Computed values

We ran r2SCAN+rVV10 on ordered Mg0.2Hg0.4Cd0.4Se (#119) and found that its shear modulus is 14 GPa and its Young's modulus of elasticity is 39 GPa. We ran DFT (r2SCAN) on TaRh (#10) and found that its enthalpy of formation is -0.48 eV per atom. When ordered CaAuAs0.5P0.5 (#187) is calculated with DFT (r2SCAN), the enthalpy of formation is -0.99 eV per atom. We ran DD-RSH-CAM on K2Sb2SeTe3 (P1) and found that its calculated largest Eg near the Fermi energy is 1.849 eV and its calculated HOMO-LUMO gap is 1.849 eV. When Zr2Si2TeSe (P4mm) is calculated with hybrid DFT (HSE06), the calculated band gap Eg is 0.00 eV. We ran revPBE+D3 on La3CuGeSe7 (#173) and found that its a-axis lattice constant is 10.578 angstrom and its c is 6.084 angstrom. In the lab, it shows a = 10.62 Å (hexagonal). When Sn substituting for vanadium in scheelite-type ScVO4 (#88) (1 out of 10) is calculated with DFT (PBEsol), the total spin magnetic moment of the cell is 0.974 μ_B and the max. atomic spin moment ms is 0.070 μ_B. We ran r2SCAN with HSE06 band edges on N substituting for O in Sr2Ca(BO3)2 (#166) (remark: The perfect crystal gains by a distortion that a defect or a carrier set off in another calculation, so it is probably unstable at 0 K, and these numbers are for the undistorted form) and found that its emission linewidth at 300 K for electron capture by the 0 charge state is 0.74 eV. We ran hybrid DFT (HSE06) on coesite (SiO2) (C2/c) and found that its calculated largest Eg near the Fermi energy is 7.662 eV and its calculated HOMO-LUMO gap is 7.662 eV. Measurements on SiO2 (amorphous, fused silica) find a band gap of 8.9 eV. We ran DFT (r2SCAN) on Pt2Ag8Au (#12) and found that its enthalpy of formation is -0.03 eV per atom. We ran DFT (PBEsol) on Ni7Co (#166) and found that its ρ is 9.293 g/cm3, its average nearest-neighbour interatomic distance is 2.386 angstrom, its a-axis lattice constant is 3.901 angstrom, its c is 19.11 angstrom and its average Ni-site bond length (8 nearest neighbors) is 2.388 angstrom. We ran DFT (r2SCAN) on AgCuGeSe3(110) (#9) (Cu-terminated, with Se beneath) and found that its vacuum work function is 4.18 eV.